At the r2SCAN level, Hf2CuGa2 in C2/m shows an average Bader volume of Hf of 15.7 Å^3, an average Bader volume of Cu of 15.6 Å^3 and an average Bader volume of Ga of 18.8 Å^3.

According to r2SCAN+U, Na2CeCl5 in Cmcm has an average Bader volume of Na of 9.8 Å^3, an average Bader volume of Ce of 20.7 Å^3 and an average Bader volume of Cl of 36.9 Å^3.

At the r2SCAN level, V2RuIr in Amm2 shows an average Bader volume of V of 9.2 Å^3, an average Bader volume of Ru of 16.7 Å^3 and an average Bader volume of Ir of 19.3 Å^3.

According to r2SCAN, TaRuRhGa in I-4m2 has an average Bader volume of Ta of 12.7 Å^3, an average Bader volume of Ru of 17.1 Å^3, an average Bader volume of Rh of 16.9 Å^3 and an average Bader volume of Ga of 12.1 Å^3.

At the r2SCAN+rVV10 level, C6H16O4SSn in P-1 shows an average Bader volume of Sn of 13.0 Å^3, an average Bader volume of H of 6.9 Å^3, an average Bader volume of C of 10.5 Å^3, an average Bader volume of O of 15.4 Å^3 and an average Bader volume of S of 5.1 Å^3.

At the r2SCAN level, Pt8AuB5 in C2/m shows an average Bader volume of Pt of 16.6 Å^3, an average Bader volume of Au of 19.3 Å^3 and an average Bader volume of B of 6.0 Å^3.

According to r2SCAN+rVV10, V4SiTe8 in F-43m has an average Bader volume of V of 11.9 Å^3, an average Bader volume of Si of 19.1 Å^3 and an average Bader volume of Te of 33.9 Å^3.

According to r2SCAN, Mg2Ni3Zn in P63/mmc has an average Bader volume of Mg of 5.8 Å^3, an average Bader volume of Ni of 17.8 Å^3 and an average Bader volume of Zn of 15.5 Å^3.